* Sc5Ir6Zn [Immm]: r2SCAN energy above hull 7 meV/atom, cohesive energy 6.34 eV/atom, states at Fermi level 0.29 per eV per atom, unenhanced Sommerfeld coefficient 8.2 mJ/(mol K²), density 12.47 g/cm³, formation energy with spin-orbit coupling -0.958 eV/atom
* Nb2FeAl3 [P63/mmc]: r2SCAN energy above hull 0.0 meV/atom, cohesive energy 5.13 eV/atom, states at Fermi level 0.34 per eV per atom, unenhanced Sommerfeld coefficient 4.80 mJ/(mol K²), density 5.91 g/cm³
* MgSO3·6H2O [R3]: r2SCAN+rVV10 vibrational entropy (50 K) 28 J/(mol K), vibrational entropy (100 K) 80 J/(mol K), vibrational entropy (200 K) 191 J/(mol K), vibrational entropy (298 K) 285 J/(mol K), vibrational entropy (600 K) 520 J/(mol K), vibrational entropy (1000 K) 734 J/(mol K); vs expt.: standard entropy 351 J/(mol K) for MgSO3(H2O)6 (trigonal, 298 K)
* Cu2Al2Se3S [C2]: r2SCAN vibrational entropy (50 K) 29.6 J/(mol K), vibrational entropy (100 K) 87.2 J/(mol K), vibrational entropy (200 K) 183.2 J/(mol K), vibrational entropy (298 K) 252.0 J/(mol K), vibrational entropy (600 K) 384.8 J/(mol K), vibrational entropy (1000 K) 484.8 J/(mol K)